DFT results

GeSi5N8 (space group Pm, No. 6) by PBEsol => volume of the unit cell 150.8 Å³, number of formula units Z 1, volume per atom 10.77 Å³
KAgPdI6 (space group P-31c, No. 163) by r2SCAN+rVV10 => volume of the unit cell (Z = 2) 637.4 Å³
TiPd2 (space group Immm, No. 71) by PBEsol => volume of the unit cell (Z = 2) 88.86 Å³
V2MoS5Te (space group P3m1, No. 156) by rVV10 => volume of the unit cell (9 atoms) 173.7 Å³
BaZn2Sn3 (space group P6/mmm, No. 191) by SevenNet-0 (machine-learned potential) => volume of the unit cell (6 atoms) 165.5 Å³
As (space group Pm-3m) by rev-vdW-DF2 => volume of the unit cell (1 atom) 20.21 Å³, volume per atom 20.21 Å³
HfTiV2O8 (space group Cmm2) by PET-OMat-S (machine-learned potential) => volume of the unit cell 263.7 Å³, number of atoms in the cell 24
hexagonal dipalladium silicide by r2SCAN => volume of the unit cell 127.2 Å³, number of formula units Z 3
AlBAs2 (space group P-6m2, No. 187) by PBE+D3(BJ) => volume of the unit cell 100.5 Å³, number of atoms in the cell 4
Cu2B2S3Se (space group Pc) by r2SCAN => volume of the unit cell 235.6 Å³, number of atoms in the cell 16
SiSSe (space group Cc, No. 9) by PET-MAD-S 1.6 (machine-learned potential) => volume of the unit cell (12 atoms) 291.9 Å³
IrCu7 (space group Pmmm, No. 47) by PET-MAD-S 1.6 (machine-learned potential) => volume of the unit cell (Z = 1) 95.47 Å³
Li3NiF5 (space group R3m, No. 160) by r2SCAN+U => volume of the unit cell (hexagonal axes) 269.2 Å³, number of formula units Z 3, volume per atom 9.970 Å³
orthorhombic dicalcium silicide by r2SCAN => volume of the unit cell (12 atoms) 330.5 Å³, volume per atom 27.54 Å³
perovskite terbium scandate by r2SCAN => volume of the unit cell (20 atoms) 246.2 Å³
SrLaAgSTe2 (space group Cmcm, No. 63) by PBEsol => volume of the unit cell (Z = 4) 678.6 Å³
Hf2Nb2Zn (space group I4/mmm) by MACE-MPA-0 (machine-learned potential) => volume of the unit cell 191.1 Å³, number of atoms in the cell 10
YHO2 (space group Pmn21) by MACE-MPA-0 (machine-learned potential) => volume of the unit cell 94.80 Å³, number of formula units Z 2
Sc4Mn2In3C3 (space group C2/c, No. 15) by r2SCAN => volume of the unit cell 794.9 Å³, number of atoms in the cell 48
Th2Ru2In (space group P4/mbm, No. 127) by PBEsol => volume of the unit cell (Z = 2) 217.0 Å³, volume per atom 21.70 Å³
ScInGeO (space group R-3m, No. 166) by PBEsol => volume of the unit cell (hexagonal axes) 439.8 Å³, number of atoms in the cell 24
SiGeO4 (space group Pnc2, No. 30) by SevenNet-0 (machine-learned potential) => volume of the unit cell 103.8 Å³, number of formula units Z 2
Ir8Cu (space group I4/mmm, No. 139) by HSE12 => volume of the unit cell (18 atoms) 248.5 Å³
alpha-quartz silicon(IV) oxide by LDA => volume of the unit cell (9 atoms) 103.0 Å³
Zr2MoGe2Si4 (space group C222, No. 21) by PET-OMat-S (machine-learned potential) => volume of the unit cell (Z = 2) 291.3 Å³
Sc3HfN (space group P63/mmc) by r2SCAN => volume of the unit cell (Z = 4) 377.2 Å³
Hf6CuTe2 (space group P-62m, No. 189) by HSE06 => volume of the unit cell (9 atoms) 186.4 Å³
lithium metathioborate (space group I-42d, No. 122) by rMS-RPBEl => volume of the unit cell (16 atoms) 241.6 Å³
AgBr2Cl (space group Cm, No. 8) by r2SCAN+rVV10 => volume of the unit cell 211.4 Å³, number of formula units Z 2
chalcopyrite silver aluminum ditelluride by PBEsol => volume of the unit cell (16 atoms) 478.6 Å³, volume per atom 29.91 Å³
Sc3NiGa3Ge2 (space group P-62m, No. 189) by MACE-MPA-0 (machine-learned potential) => volume of the unit cell 154.0 Å³, number of atoms in the cell 9
calcium monoaluminate (space group P21/m, No. 11) by r2SCAN => volume of the unit cell 144.6 Å³, number of atoms in the cell 14